HSE06 with spin–orbit coupling predicts that the junction between AlAs₀.₉₃₇₅P₀.₀₆₂₅ and In₀.₆₂₅Ga₀.₃₇₅P grown on GaAs(001) has a conduction band offset (second layer relative to the first layer) of -0.096 eV, a valence band offset (first layer relative to the second layer) of -0.146 eV, a computed Eg(first layer) of 1.987 eV and a computed Eg(second layer) of 1.745 eV.
HSE06 with spin–orbit coupling gives Si0.03125Ge0.96875/GaAs on Ge(110) (remark: this method failed a lab check: barrier for electrons) a conduction band offset (second layer relative to the first layer) of 0.0150 eV.
HSE06 with spin–orbit coupling predicts that the junction between In₀.₂₅Al₀.₇₅As₀.₇₅P₀.₂₅ and AlAs₀.₆₈₇₅P₀.₃₁₂₅ grown on GaAs(001) has a conduction band offset (second layer relative to the first layer) of -0.207 eV, a valence band offset (first layer relative to the second layer) of 0.229 eV, a computed Eg(first layer) of 1.907 eV and a computed Eg(second layer) of 1.930 eV.
HSE06 with spin–orbit coupling gives MgS0.875Te0.125/Ge on GaAs(110) (remark: this method failed a lab check: barrier for electrons) a conduction band offset (second layer relative to the first layer) of -0.453 eV.
HSE06 with spin–orbit coupling gives the junction between Si₀.₆₈₇₅Ge₀.₃₁₂₅ and Si₀.₂₁₈₇₅Ge₀.₇₈₁₂₅ grown on Si₀.₄₃₇₅Ge₀.₅₆₂₅(001) a conduction band offset (second layer relative to the first layer) of 0.383 eV, a valence band offset (first layer relative to the second layer) of -0.375 eV, a computed Eg(first layer) of 0.855 eV and a computed Eg(second layer) of 0.863 eV.
HSE06 with spin–orbit coupling predicts that the junction between In₀.₃₇₅Ga₀.₆₂₅Sb and In₀.₃₁₂₅Al₀.₄₃₇₅Ga₀.₂₅Sb grown on In₀.₁₂₅Al₀.₈₇₅Sb(001) has a conduction band offset (second layer relative to the first layer) of 0.461 eV, a valence band offset (first layer relative to the second layer) of 0.207 eV, a computed Eg(first layer) of 0.283 eV and a computed Eg(second layer) of 0.951 eV.
HSE06 with spin–orbit coupling gives the junction between MgS₀.₁₈₇₅Se₀.₈₁₂₅ and cadmium sulfide grown on InP(001) a conduction band offset (second layer relative to the first layer) of -1.242 eV, a valence band offset (first layer relative to the second layer) of -0.272 eV, a computed Eg(first layer) of 3.606 eV and a computed Eg(second layer) of 2.092 eV.
a dielectric-dependent hybrid with spin–orbit coupling predicts that the junction between lanthanum scandate and barium stannate grown on LaScO₃(001) (remark: this method failed a lab check: barrier for electrons) has a conduction band offset (second layer relative to the first layer) of -3.264 eV.
HSE06 with spin–orbit coupling gives the junction between silicon and Si₀.₄₀₆₂₅Ge₀.₅₉₃₇₅ grown on Si(001) a conduction band offset (second layer relative to the first layer) of 0.210 eV, a valence band offset (first layer relative to the second layer) of -0.620 eV, a computed Eg(first layer) of 1.12 eV and a computed Eg(second layer) of 0.713 eV.
HSE06 with spin–orbit coupling predicts that Si0.9375Ge0.0625/Si0.6875Ge0.3125 on Si(001) has a conduction band offset (second layer relative to the first layer) of 0.084 eV, a valence band offset (first layer relative to the second layer) of -0.261 eV, a computed Eg(first layer) of 1.073 eV and a computed Eg(second layer) of 0.896 eV.
HSE06 with spin–orbit coupling predicts that the junction between In₀.₈₇₅Al₀.₁₂₅P and In₀.₄₃₇₅Al₀.₅₆₂₅As₀.₈₁₂₅P₀.₁₈₇₅ grown on GaAs(001) has a conduction band offset (second layer relative to the first layer) of 0.240 eV, a valence band offset (first layer relative to the second layer) of -0.165 eV, a computed Eg(first layer) of 1.716 eV and a computed Eg(second layer) of 1.791 eV.
HSE06 with spin–orbit coupling predicts that the junction between gallium arsenide and In₀.₁₈₇₅Ga₀.₈₁₂₅P grown on GaAs(001) has a conduction band offset (second layer relative to the first layer) of 0.190 eV, a valence band offset (first layer relative to the second layer) of 0.354 eV, a computed Eg(first layer) of 1.30 eV and a computed Eg(second layer) of 1.85 eV.